Calculated properties

We ran r2SCAN+rVV10 on monoclinic Rb3HBrCl [P2_1/m, no. 11] and found that its electrons per atom (filled shells, Rb 4p) is 6.0, its band centre from the valence band top (filled shells, Rb 4p) is -10.51 eV, its electrons per atom (filled shells, H 1s) is 1.6, its band centre from the valence band top (filled shells, H 1s) is -0.14 eV, its electrons per atom (filled shells, Br 4p) is 5.8 and its band centre from the valence band top (filled shells, Br 4p) is -2.33 eV. When Mn3Pd4Ga [I4/mmm] is calculated with DFT (r2SCAN), the volume is 14.7 Å³/atom. We ran DFT (PBEsol) on infinite-layer SrCuO2 [P4/mmm, no. 123] ([001] axis strained uniaxially by +1.5%) and found that its density of states within about 0.2 eV of the Fermi level is 0.178 states/eV per atom, its mean Fermi velocity is 6.752 10⁵ m/s, its energy relative to the unstrained cell is 1.268 meV/atom and its uniaxial stress, positive in tension is 2.370 GPa. We ran DFT (r2SCAN) on monoclinic CaFe5As3 [P2_1/m, no. 11] and found that its bulk modulus is 104 GPa. We ran DFT (r2SCAN) on orthorhombic BaLaAu3 [Cmcm, no. 63] and found that its absorption of a small sphere in water (400 to 700 nm) is 27 μm²/μm³ and its absorption of a small sphere in water (700 to 1350 nm) is 7.6 μm²/μm³. When NbNiCu [P6/mmm] is calculated with DFT (r2SCAN), the mean Bader charge (Nb) is 0.96 e, the mean Bader charge (Ni) is -0.53 e and the mean Bader charge (Cu) is -0.43 e. When tetragonal SrCa3S4 [P4/mmm, no. 123] ([110] axis strained uniaxially by +0.75%) is calculated with vdW-DF2, the lowest optical phonon at the zone centre (negative if imaginary) is 70.60 cm⁻¹. We ran r2SCAN+rVV10 on triclinic Ag(AsF6)2 [P-1, no. 2] and found that its bulk over shear modulus is 2.21, its longitudinal sound speed is 2.98 km/s, its transverse sound speed is 1.58 km/s, its mean sound speed is 1.77 km/s, its Debye temperature is 226 K and its minimum lattice thermal conductivity is 0.63 W/(m K). When NaLaCoWO6 [P21] is calculated with r2SCAN+U, the theoretical band gap is 2.84 eV. When monoclinic Na2Cd2O3 [P2_1/c, no. 14] is calculated with DFT (r2SCAN), the energy above hull is 26 meV/atom, the cohesive energy is 3.13 eV/atom and the density is 4.96 g/cm³. We ran DFT (r2SCAN) on orthorhombic Ag2ZnGeS4 [Pmn2_1, no. 31] and found that its electron mass (along a) is 0.19 m_e, its electron mass (along c) is 0.21 m_e and its electron mass (along b) is 0.22 m_e. When wurtzite CdSe [P6_3mc, no. 186] is calculated with DFT (LDA), the theoretical band gap is 0.32 eV. Experimentally, it has a band gap of 1.7 eV (300 K). When orthorhombic Ge4Se [Immm, no. 71] (temperature: 300) is calculated with DFT (r2SCAN), the share of the heat-carrying phonons' scattering that is by four-phonon collisions at 300 K by the Boltzmann equation in r2SCAN is 14.2 % and the free path beyond which half of the heat is carried at 300 K by the Boltzmann equation in r2SCAN is 70.3 nm. We ran DFT (r2SCAN) on cubic HfB12 [Fm-3m, no. 225] and found that its wavelength (dip in reflectance) is 570 nm and its reflectance (dip in reflectance) is 16 %. When Mg5PdAu4 [P4/mmm] is calculated with DFT (r2SCAN) (remark: metallic, and in good metals electrons carry most of the heat), the bulk over shear modulus is 3.01, the longitudinal sound speed is 3.73 km/s, the transverse sound speed is 1.79 km/s, the mean sound speed is 2.01 km/s, the Debye temperature is 232 K and the minimum lattice thermal conductivity is 0.61 W/(m K). When amorphous Si90Ba10 oxynitride with 55% N is calculated with r2SCAN+rVV10 (remark: a learned potential made the glass; this method failed its lab check; its conductivities tend to be low), the Allen-Feldman thermal conductivity (600 K) is 1.24 W/(m K). When L12 FeNi3 is calculated with DFT (r2SCAN), the states at the Fermi level per eV per atom of its element (Fe 3d) is 0.31 and the states at the Fermi level per eV per atom of its element (Ni 3d) is 0.60. When orthorhombic La2Ir2CuSi3 [Amm2, no. 38] is calculated with DFT (r2SCAN), the plasma frequency is 3.15 eV, the rms Fermi velocity is 3.89 ×10⁵ m/s, the resistivity times mean free path is 22.4 ×10⁻¹⁶ Ω m², the lowest plasma frequency is 2.36 eV, the highest plasma frequency is 3.96 eV and the resistivity times mean free path along best axis is 16.7 ×10⁻¹⁶ Ω m². When monoclinic Hg3NI3 [Pm, no. 6] is calculated with DFT (PBEsol), the shear modulus (Hill average) is 7.12 GPa, the Young's modulus (Hill average) is 19.64 GPa, the Poisson's ratio (Hill average) is 0.378, the longitudinal speed of sound in a polycrystal is 2.156 km/s, the transverse speed of sound in a polycrystal is 0.954 km/s and the elastic Debye temperature is 102.9 K. When AgScSi2O6 [C2/c] is calculated with DFT (r2SCAN), the elastic constant (C46) is -3.2 GPa. We ran DFT (r2SCAN) on rhombohedral Y2Mn2Co15 [R-3m, no. 166] and found that its energy of formation is -0.11 eV/atom. We ran DFT (r2SCAN) on hexagonal Mg2NiAs2 [P6_3/mmc, no. 194] and found that its interband ε2 (3 eV) is 5.4 and its interband ε2 (5 eV) is 8.0. We ran r2SCAN+rVV10 on NaLiCuAsS4 [I-4] and found that its density is 3.03 g/cm³ and its cohesive energy is 3.50 eV/atom. When orthorhombic YCuSnSeS2 [Cmcm, no. 63] is calculated with DFT (r2SCAN), the density is 5.11 g/cm³.